DFT results

Cs2TeO4 (cesium tellurate) in I-42m, #121 (constrained to the Rb2TeO4 lattice) was studied in r2SCAN, where its minimum optical phonon frequency ω_min at the Γ point (imaginary modes negative) equals -64.75 cm⁻¹, its average high-frequency dielectric constant equals 2.235, its static refractive index n(0) averaged over directions equals 1.495 and its birefringence Δn (n_e − n_o) equals -0.014.
Within HSE12s, a (010) film of Ce2Ru2Al (about 10 Å thick, with Lu for the outermost Ce) is found to have a computed band gap of 0.00 eV.
Ca3MgAg2 in P4/mmm was studied in r2SCAN, where its width of the hyperbolic frequency range equals 0.00 eV and its ⟨ε_2^inter⟩ (800–2500 nm) equals 8.9.
Zn3Sb4O6F6 in I-43m, #217 was studied in r2SCAN, where its Sb quadrupolar coupling constant C_Q (absolute value) equals 507 MHz, its Sb NQR frequency ν_NQR (highest line) equals 152 MHz, its EFG tensor eigenvalue V_zz for O equals 9.53 ×10²¹ V/m², its electric field gradient asymmetry η at the oxygen nucleus equals 0.80, its O quadrupolar coupling constant C_Q (absolute value) equals 5.90 MHz and its O NQR frequency ν_NQR (highest line) equals 1.61 MHz.
Within r2SCAN, Pt3Fe5 in Cmmm, #65 is found to have a V/N of 13.6 Å³/atom.
Within r2SCAN, La4Ag3Ga in P4/mmm is found to have a reflectance at 450 nm of 48 %, a reflectance at 550 nm of 55 %, a reflectance at 633 nm of 56 % and a reflectance at 650 nm of 57 %.
Within r2SCAN, tetragonal zinc diphosphide is found to have a √⟨u²⟩ per Cartesian component for Zn at 298 K of 0.091 Å and a √⟨u²⟩ per Cartesian component for P at 298 K of 0.080 Å.
Mn(VO)2(PO4)2 in P21/c was studied in r2SCAN+U shifted to the HSE06 gap, where its index of refraction at 21° to the a-axis for a wavelength of 589 nm equals 1.88, its b-axis refractive index at 589 nm equals 1.89 and its refractive index (589 nm, 21° from c) equals 2.24.
Within PBEsol, the (010) surface of Sr2Ir2CuSi3 in Amm2 (10.5 Å film) is found to have a work function φ of 3.61 eV.
ThS2Br2 in C2/m, #12 was studied in r2SCAN+rVV10, where its effective hole mass for density of states calculations equals 8.5 mₑ, its VB effective density of states at 300 K equals 6.2e+20 cm⁻³ and its energy separation between the two highest valence bands equals 0.37 eV.
AgZnPO4 (silver zinc phosphate) in I-4, #82 was studied in HSE06, where its formation energy from the elements equals -1.75 eV atom⁻¹.
Within r2SCAN+U, V2InO5 in Cmcm, #63 is found to have an In 5s PDOS per atom integrated over occupied states of 0.5, an indium 5s band centre (filled states only, Fermi level at zero) of -6.88 eV, an In 5p PDOS per atom integrated over occupied states of 0.7, an indium 5p band centre (filled states only, Fermi level at zero) of -5.43 eV, a V 3d PDOS per atom integrated over occupied states of 3.0 and a vanadium 3d band centre (filled states only, Fermi level at zero) of -3.43 eV.
Within r2SCAN, RhMo3Nb4 in Pmmm, #47 (remark: metallic, and in good metals electrons carry most of the heat) is found to have a B/G ratio of 2.73, a speed of longitudinal sound waves of 5.92 km s⁻¹, a transverse sound velocity of 2.94 km s⁻¹, an average acoustic velocity of 3.30 km s⁻¹, a Debye temperature of 386 K and a κ_L,min of 1.0 W/mK.
V2FeO5 in P-1, #2 was studied in r2SCAN+U, where its mass density equals 4.05 g/cm3.
Within r2SCAN, Zr4AuC2Sb in P-6m2 is found to have a shear modulus G of 49.8 GPa, a modulus of elasticity of 134 GPa, a transverse contraction ratio of 0.35, a mass density of 8.40 g/cm3 and a hydrostatic bulk modulus of 147 GPa.
Within r2SCAN, Zn3PdBa4 in Pmm2, #25 is found to have an EFG tensor eigenvalue V_zz for Pd of -6.26 ×10²¹ V/m², an electric field gradient asymmetry η at the palladium nucleus of 0.86, a Pd quadrupolar coupling constant C_Q (absolute value) of 99.8 MHz and a Pd NQR frequency ν_NQR (highest line) of 27.0 MHz.
Within r2SCAN+rVV10, perovskite CaZrS3 in Pnma is found to have a magnetization M of 0.00 μB per atom.
Within r2SCAN, RhNiCr2 in P4/mmm, #123 is found to have a magnetization M of 0.00 μB per atom.
PbFCl-type barium hydride bromide was studied in r2SCAN+rVV10 and r2SCAN, where its frequency of the strongest IR mode equals 731 cm⁻¹, its I_IR of the strongest band equals 2381 km/mol, its total IR intensity equals 3498 km/mol and its highest longitudinal-optic (LO) polar mode frequency equals 970 cm⁻¹.
Within r2SCAN+U, CaMg14CoO16 in P4/mmm is found to have a mean on-site force constant Φ_ii of Ca of 296 N/m, a mean on-site force constant Φ_ii of Mg of 178 N/m, a mean on-site force constant Φ_ii of Co of 194 N/m and a mean on-site force constant Φ_ii of O of 189 N/m.
Ce2KSe4 in Imma, #74 was studied in r2SCAN+rVV10, where its average partial charge on potassium by Bader partitioning equals 0.80 e, its average partial charge on cerium by Bader partitioning equals 1.86 e and its average partial charge on selenium by Bader partitioning equals -1.13 e.
ZrNb2ReS8 in P3m1 was studied in rVV10, where its spin polarization around the Fermi energy equals -6.87 % and its largest atomic spin magnetic moment equals 0.326 μB.
Within PBEsol, Zr2GaC in P63/mmc is found to have a minimum optical phonon frequency ω_min at the Γ point (imaginary modes negative) of 67.00 cm⁻¹, a phonon contribution to the basal-plane electrical resistivity at 300 K of 17.84 micro-ohm cm, a c-axis ρ_e-ph at 300 K of 102.3 micro-ohm cm, a λ_e-ph of 0.328 and an electronic mean free path at T = 300 K of 8.201 nm.
Within r2SCAN, a film of a-Al2Ti2O7 on SiGe3 (remark: a learned potential made the glass; this method failed its lab check) is found to have a dielectric film density of 3.139 g/cm3 and an electronic dielectric constant of the gate insulator of 3.646.
Zn4Rh5Mn in P4/mmm, #123 was studied in r2SCAN, where its EFG tensor eigenvalue V_zz for Mn equals -0.22 ×10²¹ V/m², its electric field gradient asymmetry η at the manganese nucleus equals 0.79, its Mn quadrupolar coupling constant C_Q (absolute value) equals 1.72 MHz and its Mn NQR frequency ν_NQR (highest line) equals 0.471 MHz.
Hf (hafnium) in P6_3/mmc, #194 was studied in PBEsol + spin-orbit coupling, where its T_c (μ* = 0.10) equals 7.0 K and its T_c (μ* = 0.16) equals 4.5 K.
Pt2Tl2O7 pyrochlore was studied in HSE06 + spin-orbit coupling, where its relaxation-time-normalized electrical conductivity of the undoped crystal at 900 K equals 0.00012 ×10¹⁸ per Ω m s.
PrCaKCl6 in P-31c, #163 was studied in r2SCAN+rVV10, where its average partial charge on potassium by Bader partitioning equals 0.88 e, its average partial charge on calcium by Bader partitioning equals 1.60 e, its average partial charge on praseodymium by Bader partitioning equals 2.18 e and its average partial charge on chlorine by Bader partitioning equals -0.78 e.
SnCdPbSe3 in Imm2, #44 was studied in PBEsol, where its formation energy from the elements equals -0.47 eV atom⁻¹.
Zn3Au4Sr2Ge in P-4m2, #115 was studied in r2SCAN, where its mean Sr Bader volume equals 19.0 Å^3, its mean Au Bader volume equals 27.1 Å^3, its mean Zn Bader volume equals 15.5 Å^3 and its mean Ge Bader volume equals 19.7 Å^3.
A (10-11)-oriented surface of AuThSi in P-6m2, #187 (Au-terminated, with Th beneath and, on the other side, Si-terminated, with Th beneath) was studied in r2SCAN, where its surface energy averaged over both terminations equals 1.25 J/m2 and its mean surface stress (f_xx + f_yy)/2 (tension positive) equals 0.7 N/m.
Within r2SCAN, TiMn2Se4 in Cm, #8 is found to have a mean on-site force constant Φ_ii of Mn of 68 N/m, a mean on-site force constant Φ_ii of Ti of 100 N/m and a mean on-site force constant Φ_ii of Se of 100 N/m.